## BaAg2PbS3 (R3m)
HSE06 results
total spin moment: 0.00 μB per formula unit

## VCo5Cu2 (I4/mmm, No. 139)
rMS-RPBEl results
remark: doubtful; another spin order may be lower
total spin moment: 6.14 μB per formula unit

## Cs2GaAlH6 (C2/m, No. 12)
r2SCAN results
total spin moment: 0.00 μB per formula unit

## L12 LaSn3 (Pm-3m, No. 221)
r2SCAN results
total spin moment: 0.00 μB per formula unit

## CaPdO2 (C2/m, No. 12)
r2SCAN results
total spin moment: 0.00 μB per formula unit

## Fe5CoNi4 (P4/m, No. 83)
r2SCAN results
total spin moment: 18.99 μB per formula unit

## Nb4Ge3 (Pbam, No. 55)
r2SCAN results
total spin moment: 0.00 μB per formula unit

## CaCuAl2 (R-3m, No. 166)
r2SCAN results
total spin moment: 0.00 μB per formula unit